First-principles data

Crystal	Symmetry	Theory	Conventional cell volume (Z = 2) [Å³]
ZrVAg	P4/nmm	MS2	105.2